Simulation summary

According to r2SCAN, TbMnSi2 in Cmcm, No. 63 (partner: Al(001), face: (0 1 0)) has a W_adh with Al(001) (DFT, r²SCAN) of 1.68 J/m² and a W_ad/W_coh with Al(001) (r2SCAN) of 0.783.